First-principles data

Q: What does MACE-MPA-0 (machine-learned potential) give for K2AcLaSe4 (P2/m)?
A: The unit cell volume (8 atoms) is 273.3 Å³ and the volume per atom is 34.16 Å³.

Task: estimate the GGA-PBEsol result for Fe3C-type Pt3Si.
Answer: unit cell volume 233.6 Å³ and number of atoms in the cell 16

Q: What does PBEsol+D3(BJ) give for antifluorite Li2Te?
A: The unit cell volume is 254.9 Å³ and the number of atoms in the cell is 12.

Q: What does PET-OMat-S+D3(BJ) (machine-learned potential) give for Na3VSSe3 (R3m)?
A: The unit cell volume (hexagonal axes, 24 atoms) is 978.6 Å³.

Task: estimate the PET-OMAD-S (machine-learned potential) result for LaTiO2S (P4/mmm).
Answer: unit cell volume (Z = 1) 75.22 Å³

Task: estimate the r²SCAN result for BaNbVO6 (Pc, No. 7).
Answer: unit cell volume (Z = 2) 240.5 Å³

Task: estimate the MACE-MPA-0 (machine-learned potential) result for Cd2MoSiO6 (Fm-3m).
Answer: unit cell volume 445.9 Å³, number of formula units Z 4 and volume per atom 11.15 Å³

Q: What does r2SCAN+rVV10 give for Th2BiSe (R-3m, No. 166)?
A: The unit cell volume (hexagonal axes) is 357.1 Å³, the number of formula units Z is 3 and the volume per atom is 29.76 Å³.

Task: estimate the r2SCAN+rVV10 result for In24RuAs7Se24 (P1, No. 1).
Answer: unit cell volume 1585 Å³ and number of atoms in the cell 56

Q: What does GGA-PBEsol give for CaSnCl6 (R-3)?
A: The unit cell volume (hexagonal axes) is 621.5 Å³, the number of formula units Z is 3 and the volume per atom is 25.89 Å³.

Q: What does GGA-PBEsol give for SrAl2S4 (I422, No. 97)?
A: The unit cell volume is 318.9 Å³ and the number of atoms in the cell is 14.

Q: What does LDA give for Ge6O (P-31m, No. 162)?
A: The unit cell volume is 117.2 Å³ and the number of atoms in the cell is 7.

Task: estimate the GGA-PBEsol result for Zn4SSe2Te (Pmm2, No. 25).
Answer: unit cell volume 182.3 Å³ and number of atoms in the cell 8

Task: estimate the LDA+SOC result for CaO2 (Cmcm).
Answer: unit cell volume (Z = 4) 157.7 Å³

Q: What does r²SCAN give for Sr3AlO (P4/mmm, No. 123)?
A: The unit cell volume (Z = 1) is 138.1 Å³.

Task: estimate the PET-MAD-S 1.6 (machine-learned potential) result for Cd2HgSTe2 (P3m1, No. 156).
Answer: unit cell volume (6 atoms) 191.5 Å³